Calculated properties

1. RhCu₂Zn₆ intermetallic (C2/m): DFT-r2SCAN average Bader volume per Rh atom 17.1 Å³, average Bader volume per Cu atom 12.6 Å³, average Bader volume per Zn atom 12.7 Å³
2. neodymium thorium nitride (NdTh₂N₃) (Fddd), (103) slab: DFT-r2SCAN workfunction 2.05 eV
3. rubidium thallium zinc bromide (RbTlZn₂Br₆) (C2/c): r2SCAN+rVV10 zz component of the Zn electric-field-gradient tensor in its principal axis system -4.18 ×10²¹ V/m², asymmetry parameter η of the Zn EFG tensor 0.81, magnitude of e²qQ/h at the Zn site 12.3 MHz, highest NQR transition frequency for Zn 3.37 MHz
4. RhIr(BO₃)₂ (R-3): DFT-r2SCAN B/G 2.08, longitudinal wave speed c_L 7.19 km/s, transverse sound velocity 3.89 km/s, Debye sound velocity v_D 4.34 km/s, θ_Debye 619 K, κ_ph,min 1.9 W m⁻¹ K⁻¹
5. barium metatantalate (Pbam): DFT-r2SCAN G-modulus 70.1 GPa, tensile modulus 180 GPa, transverse contraction ratio 0.28, mass density 7.92 g/cm3, bulk modulus 125 GPa, universal anisotropy index A^U 1.8 [experiment: BaTa2O6 (hexagonal, P6/mmm): density = 7.65 g/cm³ (experimental density)]
6. cesium rubidium arsenide (CsRb₂As) (Fm-3m), with the lattice vectors of CsK₂As: DFT-HSE06 calculated E_g 1.66 eV
7. HgMg₃S₂Te₂ (Cm): DFT-PBEsol heat of formation -0.88 eV/atom
8. sodium thallium uranium telluride (NaTl₃U₂Te₆) (C2/m): r2SCAN+rVV10 local magnetic moment on U 2.22 μB
9. Ba4FeRe2O12 (C2/m): r2SCAN+U calculated E_g 0.85 eV
10. gallium aluminum oxide (Ga₂Al₃O₈) (C2/m): DFT-r2SCAN magnetization 0.092 T, degree of spin polarisation at the Fermi energy -100 %
11. tetragonal TiAl(110)/cubic Li₃Sb(111): r2SCAN+rVV10 with HSE06 band edges (remark: this method failed a lab check: a barrier's change between two metals on one substrate) Schottky barrier to the conduction band 0.568 eV, Schottky barrier to the valence band 0.461 eV
12. RbLi2Sb (Pmmn): r2SCAN+rVV10 electron occupation of the 4p subshell per rubidium atom 6.0, occupied Rb 4p band center relative to the valence band maximum -12.13 eV, electron occupation of the 5s subshell per antimony atom 1.7, occupied Sb 5s band center relative to the valence band maximum -8.12 eV, electron occupation of the 5p subshell per antimony atom 4.9, occupied Sb 5p band center relative to the valence band maximum -1.22 eV
13. YIn₂ intermetallic (I4₁/amd): DFT-r2SCAN (remark: metallic, and in good metals electrons carry most of the heat) B/G 1.76, longitudinal wave speed c_L 3.90 km/s, transverse sound velocity 2.22 km/s, Debye sound velocity v_D 2.46 km/s, θ_Debye 249 K, κ_ph,min 0.54 W m⁻¹ K⁻¹
14. Ti₆CN₂ (P4₂/mnm): DFT-r2SCAN average frequency weighted by the Ti partial VDOS 267 cm-1, average frequency weighted by the C partial VDOS 583 cm-1, average frequency weighted by the N partial VDOS 538 cm-1
15. Ba₁₆LaCu₇PaTe₇O₄₈ (Cmmm): r2SCAN+U mass density 6.79 g/cm3, energy above the lowest-energy combination of other phases 35 meV atom⁻¹
16. lanthanum iodide (Cmcm): r2SCAN+rVV10 electron occupation of the 5d subshell per lanthanum atom 1.8, electron occupation of the 4f subshell per lanthanum atom 0.2, occupied La 4f band center relative to the valence band maximum -1.45 eV, electron occupation of the 5p subshell per iodine atom 5.3, occupied I 5p band center relative to the valence band maximum -1.92 eV
17. Ir7Ni (Fm-3m), +1.5% uniaxial strain along [110]: PET-OMat-S (machine-learned potential) total energy per atom referenced to zero strain 4.313 meV atom⁻¹, stress along the uniaxial loading direction (positive for tension) 6.370 GPa
18. calcium indium antimonide (Ca₅In₂Sb) (I4/mcm): DFT-r2SCAN minimum In–In interatomic distance 2.92 angstrom, minimum calcium–indium bond distance d_min 3.22 angstrom, minimum calcium–antimony bond distance d_min 3.46 angstrom
19. Bi2MnGaO6 (P1): r2SCAN+U electron effective mass at 24° from [110] 1.0 m0, electron effective mass at 22° from [1−10] 1.2 m0, electron effective mass m_e* at 8° from the (001) normal 3.2 m0
20. BaMg12 (I4/mmm): DFT-r2SCAN PDOS(E_F) of barium 5d orbitals per eV per atom of Ba 1.10
21. hafnium zirconium ruthenium boride (HfZr₂Ru₅B₂) (P4/mbm): DFT-r2SCAN density of states at the Fermi energy including spin-orbit interaction 0.54 per eV per atom, cohesive energy with SOC 6.72 eV/atom
22. Sn₂Mg₂SeTe₃ (R-3m): PET-OMAD-S (machine-learned potential) G_VRH 26.08 GPa, Young's modulus E in the Hill approximation 66.07 GPa, elastic stiffness constant C11 72.96 GPa, elastic stiffness constant C12 28.81 GPa, elastic stiffness constant C13 35.86 GPa, elastic stiffness constant C33 79.82 GPa
23. Pt₂CoAl₃ intermetallic (P4/mmm), +1.5% axial strain along [110] at fixed cross-section: DFT-HSE06 calculated E_g 0.00 eV
24. magnesium beryllium tin phosphide (MgBeSn₂P₄) (I-4): HSE06 + spin-orbit coupling S_undoped(900 K) -125 μV K⁻¹